When wolframite-type ScTaO4 is calculated with r2SCAN meta-GGA, the volume of the conventional unit cell (12 atoms) is 140.7 Å³.
We ran DFT (PBE) on GeSiO4 (space group No. 82) and found that its volume of the conventional unit cell is 191.0 Å³, its number of formula units Z is 2 and its volume per atom is 15.92 Å³.
When BaAuGe3 (space group No. 107) is calculated with r2SCAN meta-GGA, the volume of the conventional unit cell (Z = 2) is 227.5 Å³ and the volume per atom is 22.75 Å³.
We ran DFT (PBEsol) on Mg3ZnS2Te2 (space group No. 25) and found that its volume of the conventional unit cell is 211.3 Å³ and its number of formula units Z is 1.
We ran r2SCAN+U+rVV10 on CsLiMoBr6 (space group C2) and found that its volume of the conventional unit cell (Z = 2) is 642.1 Å³.
We ran r2SCAN meta-GGA on YGaMoO6 (space group No. 14) and found that its volume of the conventional unit cell is 410.8 Å³ and its number of atoms in the cell is 36.
We ran r2SCAN meta-GGA on ZrOs2Si2 (space group No. 139) and found that its volume of the conventional unit cell (Z = 2) is 157.5 Å³.
When InGa3S4 (space group Cm) is calculated with rev-vdW-DF2, the volume of the conventional unit cell is 730.5 Å³ and the number of formula units Z is 4.
When Ba9La2S12 (space group No. 12) is calculated with r2SCAN+rVV10, the volume of the conventional unit cell is 1489 Å³ and the number of formula units Z is 2.
When GeHfO3 (space group No. 221) is calculated with LAK, the volume of the conventional unit cell (Z = 1) is 69.01 Å³.
We ran r2SCAN+rVV10 on CdTlSb (space group No. 62) and found that its volume of the conventional unit cell is 344.2 Å³, its number of formula units Z is 4 and its volume per atom is 28.68 Å³.
When Hf4AgCu (space group P4/mmm) is calculated with SevenNet-l3i5 (machine-learned potential), the volume of the conventional unit cell is 118.7 Å³, the number of formula units Z is 1 and the volume per atom is 19.79 Å³.
When La3AuO4 (space group No. 123) is calculated with r2SCAN meta-GGA, the volume of the conventional unit cell (Z = 1) is 159.3 Å³.
We ran PET-OMAD-S (machine-learned potential) on Sb2Ga2N3As (space group No. 8) and found that its volume of the conventional unit cell (16 atoms) is 302.0 Å³.
When NiC2N2SeS (space group Cm) is calculated with vdW-DF2, the volume of the conventional unit cell (14 atoms) is 256.4 Å³ and the volume per atom is 18.31 Å³.
We ran DFT (PBEsol) on GaTaO4 (space group No. 30) and found that its volume of the conventional unit cell (Z = 2) is 128.0 Å³.